First-principles data

| crystal | symmetry | method | absorption of a small sphere in water (400 to 700 nm) [μm²/μm³] | absorption of a small sphere in water (700 to 1350 nm) [μm²/μm³] |
|---|---|---|---|---|
| TlCu₂Se₂ | I4/mmm, No. 139 | r2SCAN | 8.4 | 13 |
| Hf₃Mo₃As₂P | P-62m, No. 189 | r2SCAN | 6.9 | 3.9 |
| NiSiTe | Pca2₁, No. 29 | r2SCAN | 7.3 | 1.9 |
| Y₃Sc | P6₃/mmc, No. 194 | r2SCAN | 18 | 6.1 |
| Sc3Ni2Zn3 | P-62m | r2SCAN | 19 | 4.9 |
| In8Ga2Sn | C2/m | r2SCAN | 4.2 | 1.0 |
| ScIr₂Ga | P4/mmm, No. 123 | r2SCAN | 12 | 4.8 |
| Ca₆In₂O | Fm-3m, No. 225 | r2SCAN | 27 | 4.8 |
| BaPd₁₂B₆ | R-3m, No. 166 | r2SCAN | 18 | 5.7 |
| TiCo2Pd | P4/mmm | r2SCAN | 7.8 | 2.5 |
| Sr₂Cu₆P₅ | I4/mmm, No. 139 | r2SCAN | 11 | 7.4 |
| SrAg₆In₆ | Immm, No. 71 | r2SCAN | 13 | 2.8 |
| Pd₂Au₅Zn₅ | C2/m, No. 12 | r2SCAN | 24 | 2.2 |
| SrGaSi | P6₃/mmc, No. 194 | r2SCAN | 12 | 11 |
| BaAu₁₂Al₆ | R-3m, No. 166 | r2SCAN | 18 | 2.4 |
| Ba2NiReO6 | Fm-3m | r2SCAN+U | 1.0 | 0.21 |
| VCo | Pm-3m | r2SCAN | 7.0 | 3.9 |
| ZrTi₂S | Pnma, No. 62 | r2SCAN | 12 | 4.7 |
| Pd₇SnSe₂ | I4/mmm, No. 139 | r2SCAN | 22 | 5.4 |
| Mg₂Pd₃Sn | R-3m, No. 166 | r2SCAN | 24 | 4.0 |
| Ir₂Cu₃Zn₃ | Pmmm, No. 47 | r2SCAN | 18 | 5.2 |
| Ca₂MgPd₂ | P4/mbm, No. 127 | r2SCAN | 34 | 5.3 |
| Hf3Ru4Zn | P4/mmm | r2SCAN | 9.9 | 6.7 |
| ScHf₃Ir₁₂ | P4/mmm, No. 123 | r2SCAN | 12 | 4.6 |